trigonal Mg2SrAs2 (P-3m1, trigonal) by PBEsol on HSE06 bands+SOC → mean mobility of electrons over crystal directions at 300 K 81.09 cm²/Vs, basal-plane electron mobility at 300 K 107.9 cm²/Vs, electron mobility parallel to c at 300 K 27.49 cm²/Vs, μh (300 K, directional average) 73.05 cm²/Vs, hole mobility within the (001) plane at 300 K 76.83 cm²/Vs, hole mobility along the c axis at 300 K 65.48 cm²/Vs
orthorhombic Pt3Nb2Ta (Pmma, orthorhombic) by r2SCAN → absorptive part of the interband relative permittivity at 3 eV 15, absorptive part of the interband relative permittivity at 5 eV 14
tetragonal BiSc4Sb3 (I4/mmm, tetragonal) by r2SCAN+rVV10 → ratio of absorption cross-section to particle volume for a small sphere suspended in water at wavelengths of 400 to 700 nm 12 μm²/μm³, ratio of absorption cross-section to particle volume for a small sphere suspended in water at wavelengths of 700 to 1350 nm 4.3 μm²/μm³
triclinic Pd2IrGe4 (P-1, triclinic) by r2SCAN → lattice constant a 3.309 angstrom, cell length b 6.351 angstrom, unit-cell edge length c 6.382 angstrom, crystal density 9.866 g/cc, ⟨dNN⟩ 2.505 angstrom, smallest first-neighbour distance of germanium 2.491 angstrom
hexagonal BiAu2Ba2As (P-6m2, hexagonal) by r2SCAN+rVV10 → calculated E_gap 0.00 eV
monoclinic Ta2Te2Se (C2/m, monoclinic) by r2SCAN+rVV10 → Fermi-level density of states g(EF) in the presence of SOC 0.37 per eV per atom
orthorhombic MgBaTe2 (Pnma, orthorhombic), K incorporated on the Ba sublattice (K_Ba), under the most favorable growth conditions for the defect by r2SCAN+rVV10 with HSE06 band edges (remark: further charges may be stable) → formation energy in the 0 charge state with the Fermi level at the valence band maximum 0.14 eV, formation energy in the -1 charge state with the Fermi level at the valence band maximum 0.64 eV
SrSmCoO4 (I4mm) by r2SCAN+U → crystal density 7.04 g/cc, ΔE vs. competing phases 0 meV atom⁻¹
tetragonal SnZnMg6 (P4/mmm, tetragonal) by r2SCAN → average volume per atom 21.0 A^3/atom
hexagonal Al2AuAgO4 (P-6m2, hexagonal), temperature: 300 K by r2SCAN → κph 37 W/(m K), κ_lat without phonon-isotope scattering 37 W/(m K), lattice thermal conductivity including grain-boundary scattering (100 nm grains) 23 W/(m K), lattice heat diffusivity 13 mm²/s, isochoric heat capacity Cv 2.75 MJ/(m³ K), Cv-weighted anharmonic phonon linewidth as % of frequency 0.85
triclinic C14H19BF2O3 (P-1, triclinic) by r2SCAN+rVV10 → electron mass parallel to the a-axis 3.9 m_e
orthorhombic Pd2CaAs (Pnma, orthorhombic) by r2SCAN → absorptive part of the interband relative permittivity at 0.5 eV 32, absorptive part of the interband relative permittivity at 0.75 eV 26, absorptive part of the interband relative permittivity at 1 eV 19, absorptive part of the interband relative permittivity at 1.25 eV 14, absorptive part of the interband relative permittivity at 1.5 eV 14, absorptive part of the interband relative permittivity at 2 eV 14
hexagonal AuAgZr (P-6m2, hexagonal) by r2SCAN → shortest Ag–Au distance 2.73 angstrom, closest Zr–Zr contact distance 2.87 angstrom
Ba2PbUO6 (Fm-3m) by r2SCAN → main component Vzz of the EFG tensor at Ba 0.00 ×10²¹ V/m², main component Vzz of the EFG tensor at Pb 0.00 ×10²¹ V/m², main component Vzz of the EFG tensor at U 0.00 ×10²¹ V/m², main component Vzz of the EFG tensor at O 0.88 ×10²¹ V/m², O quadrupolar asymmetry parameter ηQ 0.00, size of the O NMR quadrupolar coupling CQ 0.547 MHz
trigonal RuZrCaO6 (P-31c, trigonal) by HSE06 → calculated E_gap 0.50 eV
La4RuSn2 (C2/m) by r2SCAN → resistivity–mean free path product along the worst axis 37.2 ×10⁻¹⁶ Ω m²
NaFe3V3O12 (P1) by r2SCAN+U → C11 190 GPa, C12 71.4 GPa, C13 67.5 GPa, C22 140 GPa, C23 55.2 GPa, C33 122 GPa
tetragonal Fe5GeB2(0 0 1) slab (I4/mcm, tetragonal) by r2SCAN → work function φ 4.82 eV
monoclinic ZnBa2O3 (C2/c, monoclinic) by r2SCAN → dimensionless Fröhlich coupling strength for electrons 2.08, electron polaron binding energy Ep 105 meV, electron effective mass including polaronic renormalisation 0.62 m_e, average ħω_LO 49 meV
orthorhombic ZrW3S6Te2 (Imm2, orthorhombic), -1% uniaxial deformation along [001] by optB88-vdW → electronic DOS in a window of about ±0.4 eV centered on the Fermi energy 0.422 states/eV per atom
gold(100) deposited on tetragonal barium titanate (100) by r2SCAN+rVV10 (remark: this method failed a lab check: work of separation) → ideal work of separation 0.990 J m-2
Ag7Sn (Fm-3m), +1.5% biaxial strain in the (111) plane by r2SCAN → frequency of the lowest Γ-point optical mode (negative values denote imaginary frequencies) 56.33 1/cm
hexagonal ZrAs2Se5 (P-6m2, hexagonal) by r2SCAN+rVV10 → net magnetic moment μ 0.00 μB/atom
orthorhombic Ba2GeSe (Cmcm, orthorhombic) by Boltzmann equation in r2SCAN (remark: without scattering by electrons; metallic, and in good metals electrons carry most of the heat; the lattice part leaves out scattering by electrons, so may be too high) → κL,max/κL,min at 300 K (r2SCAN, BTE) 3.07, lowest principal lattice thermal conductivity at 300 K from the phonon Boltzmann equation with r2SCAN force constants 1.29 W/(m K), isotropic average of the lattice thermal conductivity tensor at 300 K (Boltzmann transport, r2SCAN meta-GGA) 3.04 W/(m K)
tetragonal SnTiO3(1 0 0) slab, TiO2-terminated, with SnO beneath, from the bulk band edges by HSE06 → VBM depth below vacuum 4.46 eV
rhombohedral PtZnO3 (R3c, rhombohedral) by r2SCAN+D3(BJ) → formation energy from the elements -1.00 eV atom⁻¹
Ti11O18 (P1) by r2SCAN → calculated E_gap 0.00 eV
tetragonal Ce2Ba3O5F2 (I4/mmm, tetragonal) by r2SCAN+U → shortest Ce–O distance 2.28 angstrom, shortest Ba–F distance 2.59 angstrom, shortest Ba–O distance 2.73 angstrom
tetragonal ZrCl4 (I-42m, tetragonal) by SevenNet-l3i5+D3(BJ) (machine-learned potential) → frequency of the lowest Γ-point optical mode (negative values denote imaginary frequencies) 59.83 1/cm
tetragonal MnTl2BrCl5 (I4mm, tetragonal) by PBEsol → Debye temperature from elastic constants 149.8 K
a-AlSiHfON (20 at.% Al, 11.5 at.% Si, 9.4 at.% Hf, 33.7 at.% O and 25.4 at.% N) by r2SCAN+rVV10 (remark: a learned potential made the glass) → harmonic specific heat at 500 K 0.602 J g⁻¹ K⁻¹, harmonic specific heat at 600 K 0.635 J g⁻¹ K⁻¹
K2LaCl5 (Pnma), at 300 K by r2SCAN+rVV10 → frequency below which phonons contribute 50% of κL in 100 nm grains 35 1/cm, frequency below which phonons contribute 90% of κL in 100 nm grains 110 1/cm